Computed values

Formula & Space group & Functional & Result \\
\hline
Hf$_2$O$_6$PbSr & #99 & SevenNet-0 (machine-learned potential) & volume of the conventional unit cell 143.7 Å³; number of atoms in the cell 10 \\
Ba$_5$Cu$_4$Pd$_4$ & #51 & r²SCAN+rVV10 & volume of the conventional unit cell 677.0 Å³; number of formula units Z 2 \\
Cu$_2$NiSn & #59 & PET-MAD-S 1.6 (machine-learned potential) & volume of the conventional unit cell 107.1 Å³; number of atoms in the cell 8 \\
BaCa$_2$O$_2$Se$_2$Sr & #156 & HSE06 & volume of the conventional unit cell 210.3 Å³; number of formula units Z 1 \\
Cu2GaAlSeS3 & P1 & r2SCAN & volume of the conventional unit cell (8 atoms) 153.8 Å³; volume per atom 19.23 Å³ \\
Au$_3$H$_9$KNa$_2$ & #139 & r2SCAN & volume of the conventional unit cell 744.0 Å³; number of atoms in the cell 60; volume per atom 12.40 Å³ \\
Ga$_3$Ge$_4$Te$_4$Tl & #8 & PBE+D3(BJ) & volume of the conventional unit cell (24 atoms) 686.0 Å³; volume per atom 28.58 Å³ \\
C$_3$N$_6$Tb$_2$ & #167 & r2SCAN & volume of the conventional unit cell (hexagonal axes) 1089 Å³; number of formula units Z 6 \\
Fe$_8$HfSe$_{15}$ & #1 & r2SCAN & volume of the conventional unit cell 544.8 Å³; number of atoms in the cell 24; volume per atom 22.70 Å³ \\
Bi$_6$IrRh & #12 & r²SCAN+rVV10 & volume of the conventional unit cell (Z = 4) 903.7 Å³ \\
monoclinic bismuth sesquioxide & - & PBEsol & volume of the conventional unit cell 325.6 Å³; number of formula units Z 4; volume per atom 16.28 Å³ \\
TiVAl6 & P4/mmm & PBEsol & volume of the conventional unit cell 119.8 Å³; number of atoms in the cell 8; volume per atom 14.98 Å³ \\
TbNi3CuZn & R3m & PBEsol & volume of the conventional unit cell (hexagonal axes, Z = 3) 241.2 Å³; volume per atom 13.40 Å³ \\
GeRaSr & #62 & r2SCAN & volume of the conventional unit cell (Z = 4) 459.5 Å³ \\
Ag$_2$Br$_6$Re & #148 & r²SCAN+rVV10 & volume of the conventional unit cell (hexagonal axes, Z = 3) 724.1 Å³; volume per atom 26.82 Å³ \\
Mg4RuPtSi2 & P-6m2 & r2SCAN & volume of the conventional unit cell (8 atoms) 135.1 Å³ \\
Th5Os2Au2 & Cmce & r2SCAN & volume of the conventional unit cell (Z = 4) 945.4 Å³ \\
CNZr$_2$ & #166 & PBE & volume of the conventional unit cell (hexagonal axes) 151.2 Å³; number of atoms in the cell 12 \\
ClCs$_4$I$_4$K & #71 & MACE-MPA-0 (machine-learned potential) & volume of the conventional unit cell 1070 Å³; number of formula units Z 2 \\
CrVO4 & Cmmm & MACE-MPA-0 (machine-learned potential) & volume of the conventional unit cell (Z = 2) 122.8 Å³ \\
lead monotelluride (PbTe) & #63 & LDA & volume of the conventional unit cell 267.9 Å³; number of formula units Z 4 \\
Al$_4$As$_7$Ga$_3$ & #160 & PBE & volume of the conventional unit cell (hexagonal axes, 42 atoms) 992.4 Å³; volume per atom 23.63 Å³ \\
Hg$_2$SSe & #122 & LDA & volume of the conventional unit cell 420.7 Å³; number of formula units Z 4 \\
Sc3HfPd4 & R-3m & PBEsol & volume of the conventional unit cell (hexagonal axes, Z = 3) 422.0 Å³ \\
CaF$_6$Pd & #148 & HSE06 & volume of the conventional unit cell (hexagonal axes) 378.0 Å³; number of atoms in the cell 24; volume per atom 15.75 Å³ \\
TiGeSi & C2/c & PBEsol & volume of the conventional unit cell 175.8 Å³; number of atoms in the cell 12 \\
Lu2Cu9Cr3As7 & Pm & PBE & volume of the conventional unit cell 324.9 Å³; number of atoms in the cell 21 \\
Al$_2$Gd$_6$LiZn & #35 & PBE & volume of the conventional unit cell 1069 Å³; number of formula units Z 4 \\
AlBa$_2$CuS$_4$ & #82 & HSE06 & volume of the conventional unit cell (16 atoms) 392.8 Å³ \\
HfGeO4 & I41/a & PBEsol & volume of the conventional unit cell (Z = 4) 244.7 Å³ \\
Y3Cu7Al2 & R-3m & r2SCAN & volume of the conventional unit cell (hexagonal axes) 582.1 Å³; number of atoms in the cell 36; volume per atom 16.17 Å³ \\
Ga9NAs8 & P31m & r²SCAN+rVV10 & volume of the conventional unit cell (Z = 1) 377.7 Å³ \\